Calculated properties

Q: What does r²SCAN+rVV10 give for C11H17NO4 (space group Cc, monoclinic)?
A: The formation enthalpy is -0.31 eV atom⁻¹.

Task: estimate the r²SCAN result for Sc4Pd2Ga5 (space group P2/m, monoclinic).
Answer: principal component of the electric field gradient at the palladium site 12.8 ×10²¹ V/m², Pd-site field-gradient asymmetry parameter 0.11, Pd quadrupolar coupling constant CQ (absolute value) 204 MHz and maximum palladium nuclear quadrupole resonance (NQR) frequency 60.9 MHz